DFT results

- GaAl3P4 (space group Pmm2): MACE-MPA-0 (machine-learned potential) (remark: doubtful: it relaxed to a cell whose proportions differ from the given one's by over 8%) unit cell volume 156.7 Å³, number of formula units Z 1, volume per atom 19.59 Å³
- VIrGa (space group I4mm, No. 107): DFT-HSE06 conventional cell volume 81.98 Å³, number of atoms in the cell 6
- CrMn2GaN (space group Pmm2, No. 25): SevenNet-l3i5 (machine-learned potential) conventional cell volume (Z = 2) 109.2 Å³
- CrRh5 (space group P4/mmm, No. 123): DFT-PBEsol cell volume V (6 atoms) 78.86 Å³
- TiTeBr (space group Pm, No. 6): DFT-r2SCAN unit cell volume (6 atoms) 171.7 Å³
- Zn2FeScO5 (space group Pbam, No. 55): r²SCAN+U conventional cell volume 830.2 Å³, number of atoms in the cell 72
- KLaSe2 (space group R-3m, No. 166): PET-OMat-S (machine-learned potential) conventional cell volume (hexagonal axes, Z = 3) 395.2 Å³, volume per atom 32.93 Å³
- MgZn2O3 (space group P3m1, No. 156): rigid-ion Morse (force field) cell volume (6 atoms) 70.82 Å³, volume per atom 11.80 Å³
- YPtCuAl2 (space group I4mm, No. 107): DFT-r2SCAN unit cell volume (10 atoms) 177.5 Å³
- Li2NaTa3O9 (space group P-3m1, No. 164): MACE-MPA-0 (machine-learned potential) unit cell volume 189.1 Å³, number of formula units Z 1, volume per atom 12.61 Å³
- RbLiH2Br2Cl2 (space group C2, No. 5): DFT-r2SCAN unit cell volume 407.4 Å³, number of atoms in the cell 16
- Hf3As4 (space group I-43d, No. 220): PET-OMat-S (machine-learned potential) volume of the conventional unit cell (28 atoms) 540.3 Å³, volume per atom 19.30 Å³
- NiAg8In5 (space group Amm2, No. 38): PET-OMAD-S (machine-learned potential) volume of the unit cell 502.4 Å³, number of atoms in the cell 28
- TiSb2O6F2 (space group P-3): HSE06+D3 cell volume (11 atoms) 173.7 Å³
- InGa2Sb3 (space group I-4m2): PET-OMat-S (machine-learned potential) unit-cell volume (Z = 2) 385.6 Å³, volume per atom 32.14 Å³
- Pd: DFT-PBE unit cell volume (4 atoms) 61.85 Å³
- hcp Ni (space group P63/mmc, No. 194): DFT-r2SCAN volume of the unit cell 21.05 Å³, number of atoms in the cell 2
- ScAl3N4 (space group P-43m): DFT-PBEsol unit cell volume 91.41 Å³, number of formula units Z 1
- V9Mo (space group C2/m, No. 12): DFT-r2SCAN unit cell volume (20 atoms) 272.4 Å³
- Ge2Y2S5 (space group P-3m1, No. 164): BEEF-vdW unit cell volume 218.5 Å³, number of formula units Z 1
- BaTeO4 (space group I41/a, No. 88): DFT-PBEsol cell volume V 399.5 Å³, number of atoms in the cell 24
- TiV2N (space group P4/nmm, No. 129): DFT-PBEsol unit cell volume (8 atoms) 91.05 Å³
- Ba2SrTeO6 (space group C2/m, No. 12): DFT-r2SCAN cell volume V 318.2 Å³, number of formula units Z 2
- Lu12Ta3ReO28 (space group C2, No. 5): DFT-r2SCAN unit cell volume (Z = 2) 1118 Å³
- CuAu-ordered Ga2AsP: PET-OMAD-S (machine-learned potential) unit-cell volume 85.48 Å³, number of formula units Z 1, volume per atom 21.37 Å³
- Sc3S2N (space group Immm, No. 71): DFT-PBEsol volume of the conventional unit cell 181.5 Å³, number of formula units Z 2
- Ir3In (space group Pm-3m, No. 221): optB86b-vdW cell volume V (Z = 1) 62.41 Å³
- W3ZrSe8 (space group Pmm2, No. 25): PBE+D3(BJ) conventional cell volume 249.3 Å³, number of formula units Z 1, volume per atom 20.78 Å³
- BP (space group P63/mmc): DFT (LDA) cell volume 61.54 Å³, number of atoms in the cell 4, volume per atom 15.38 Å³
- PbTiO3 (space group Amm2, No. 38): DFT-r2SCAN cell volume 125.8 Å³, number of formula units Z 2, volume per atom 12.58 Å³
- Ni2In-type MnNiSi: DFT (LDA) volume of the conventional unit cell 63.95 Å³, number of atoms in the cell 6
- GaAl (space group Pm): DFT-r2SCAN cell volume 132.5 Å³, number of atoms in the cell 8